Zr4Al11Si in Pmmm was studied in r²SCAN, where its resistivity times mean free path along worst axis equals 33.2 ×10⁻¹⁶ Ω m². Within r²SCAN, CePu4Co3 in P4/mbm, tetragonal is found to have a resistivity times mean free path along worst axis of 32.3 ×10⁻¹⁶ Ω m² and a spin polarisation of current of 10 %. Mg6NiAu5 in Cmmm, orthorhombic was studied in r²SCAN, where its resistivity times mean free path along worst axis equals 10.1 ×10⁻¹⁶ Ω m². Within r²SCAN, Sc2PdAl3 in P63/mmc, hexagonal is found to have a resistivity times mean free path along worst axis of 26.3 ×10⁻¹⁶ Ω m² and a spin polarisation of current of 52 %. HfZrPt6 in P4/mmm, tetragonal was studied in r²SCAN, where its resistivity times mean free path along worst axis equals 80.7 ×10⁻¹⁶ Ω m². Within r²SCAN, SrAu3Al2 in Cmcm, orthorhombic is found to have a resistivity times mean free path along worst axis of 23.9 ×10⁻¹⁶ Ω m². Within r²SCAN, Ti2VCu in P4/mmm, tetragonal is found to have a resistivity times mean free path along worst axis of 23.0 ×10⁻¹⁶ Ω m² and a spin polarisation of current of -8 %. Within r²SCAN, Ni5Cu2Zn5 in C2/m is found to have a resistivity times mean free path along worst axis of 15.4 ×10⁻¹⁶ Ω m². Within r²SCAN, ScNi2In in Pmma, orthorhombic is found to have a resistivity times mean free path along worst axis of 16.6 ×10⁻¹⁶ Ω m². erbium rhodium boride in P42/nmc, tetragonal was studied in r²SCAN, where its resistivity times mean free path along worst axis equals 16.0 ×10⁻¹⁶ Ω m². Within r²SCAN, YRhPt2Ge2 in P-3m1, trigonal is found to have a resistivity times mean free path along worst axis of 30.4 ×10⁻¹⁶ Ω m². Pt2Al in Pmma, orthorhombic was studied in r²SCAN, where its resistivity times mean free path along worst axis equals 67.9 ×10⁻¹⁶ Ω m². Within r²SCAN, Cu2Au2Sn in P4/mbm, tetragonal is found to have a resistivity times mean free path along worst axis of 12.0 ×10⁻¹⁶ Ω m². gallium bismide in P4/nmm, tetragonal was studied in r²SCAN+rVV10, where its resistivity times mean free path along worst axis equals 34.4 ×10⁻¹⁶ Ω m². VPd2Pt5 in Pbam, orthorhombic was studied in r²SCAN, where its resistivity times mean free path along worst axis equals 16.7 ×10⁻¹⁶ Ω m² and its spin polarisation of current equals 7 %. Sr5In in Cmmm, orthorhombic was studied in r²SCAN, where its resistivity times mean free path along worst axis equals 78.0 ×10⁻¹⁶ Ω m². Zr2Pd9Au in P4/mmm, tetragonal was studied in r²SCAN, where its resistivity times mean free path along worst axis equals 72.9 ×10⁻¹⁶ Ω m². Within r²SCAN, YAg2Sn in Pmmn, orthorhombic is found to have a resistivity times mean free path along worst axis of 29.0 ×10⁻¹⁶ Ω m². Within r²SCAN, Ca2Rh4InGa3 in P-4m2, tetragonal is found to have a resistivity times mean free path along worst axis of 33.2 ×10⁻¹⁶ Ω m². PtBi4 in I41/a, tetragonal was studied in r²SCAN+rVV10, where its resistivity times mean free path along worst axis equals 23.4 ×10⁻¹⁶ Ω m². Within r²SCAN, CaPtN in P42/mmc, tetragonal is found to have a resistivity times mean free path along worst axis of 330 ×10⁻¹⁶ Ω m². Within r²SCAN, BaNiSn in Pnma, orthorhombic is found to have a resistivity times mean free path along worst axis of 68.9 ×10⁻¹⁶ Ω m². Li3Ce2PaS6 in C2/m, monoclinic was studied in r²SCAN, where its resistivity times mean free path along worst axis equals 92.7 ×10⁻¹⁶ Ω m² and its spin polarisation of current equals 57 %. BaPdBi2 in Cmcm, orthorhombic was studied in r²SCAN+rVV10, where its resistivity times mean free path along worst axis equals 64.7 ×10⁻¹⁶ Ω m².